ZnIn2Se4 [I-4] by MACE-MPA-0 (machine-learned potential) => cell volume 399.7 Å³, number of atoms in the cell 14
AlB2-type YB2 by DFT-LDA => unit cell volume 34.68 Å³, number of atoms in the cell 3
CoFeF6 [P-1] by r²SCAN+U => unit cell volume (8 atoms) 98.80 Å³
WVTe4 [Cmm2] by rev-vdW-DF2 => cell volume (12 atoms) 303.5 Å³
InTa3N6 [C2/m] by r2SCAN meta-GGA => unit cell volume (Z = 16) 2147 Å³
La2IrGe2 [C2/m] by r²SCAN+rVV10 => volume of the conventional unit cell (Z = 4) 468.6 Å³
Sr4SSe3 [Cmmm] by PET-OMat-S (machine-learned potential) => unit-cell volume 486.7 Å³, number of atoms in the cell 16
Ti2NbMoN4 [P3m1] by SevenNet-l3i5 (machine-learned potential) => cell volume V (Z = 1) 84.09 Å³
ε-InSe [P-6m2] by PET-OMAD-S+D3(BJ) (machine-learned potential) => unit cell volume (8 atoms) 218.6 Å³
Cu3Ni4Ge2 [P-3m1] by DFT (PBEsol) => cell volume 102.0 Å³, number of atoms in the cell 9
BaCaMg2P2H2 [Imma] by HSE06 hybrid DFT => cell volume 633.3 Å³, number of formula units Z 4
BaSrHf2O6 [P4/mmm] by MACE-MPA-0 (machine-learned potential) => volume of the unit cell (10 atoms) 145.2 Å³, volume per atom 14.53 Å³
AuCu7 [Fm-3m] by PET-OMat-S (machine-learned potential) => volume of the conventional unit cell 405.4 Å³, number of formula units Z 4
Cd6SSe2Te3 [Pm] by DFT (PBEsol) => unit cell volume 365.2 Å³, number of atoms in the cell 12
Na2HgSiTe4 [I-42m] by HISS => unit cell volume (Z = 2) 562.0 Å³
Zr3PtPdNiSi3 [P-62m] by MACE-MPA-0 (machine-learned potential) => volume of the conventional unit cell 293.7 Å³, number of formula units Z 2, volume per atom 16.32 Å³